DFT results

Compound  Space group  Theory  Mean Sr Bader volume [Å³]  Mean Cu Bader volume [Å³]  Mean Ga Bader volume [Å³]
Cu<sub>3</sub>GaSr<sub>3</sub>  C2/m  r²SCAN  23.1  29.8  25.8